DFT results

Calculations on Tl2Ba4Cu2O9 in Pmmm with DFT-r2SCAN yield a net magnetic moment per formula unit of 0.00 μB. Calculations on Ag2BaSnSe4 in I222 with r²SCAN+rVV10 yield a net magnetic moment per formula unit of 0.00 μB. With DFT-r2SCAN, we obtain for Cs4NaHf3H2F19 in P21/m a net magnetic moment per formula unit of 0.00 μB. Calculations on Mn2IrAu in P4/mmm with DFT-r2SCAN yield a net magnetic moment per formula unit of 0.00 μB.